Ga6P3As2Sb (P3m1)
functional: PW91
volume of the unit cell (12 atoms): 284.6 Å³

Sr2ZrTiO6 (I4/m)
functional: r2SCAN meta-GGA
cell volume V (20 atoms): 259.1 Å³
volume per atom: 12.95 Å³

Mg2GeSiO6 (R3)
functional: DFT (PBE)
unit-cell volume (hexagonal axes, 30 atoms): 286.5 Å³

CeMg2Si2-type BaPd2As2
functional: HSE06 hybrid DFT
volume of the conventional unit cell: 112.2 Å³
number of formula units Z: 1

Cs3KH4 (Cmmm)
functional: AM05
unit-cell volume (16 atoms): 486.6 Å³

Zr2TiTaSi8 (P2)
functional: DFT (PBEsol)
volume of the conventional unit cell (12 atoms): 181.4 Å³

La2TiScO6 (R-3)
functional: DFT (PBE)
volume of the unit cell (hexagonal axes, 30 atoms): 391.4 Å³

WSiO4 (I41md)
functional: r2SCAN meta-GGA
volume of the unit cell: 226.9 Å³
number of atoms in the cell: 24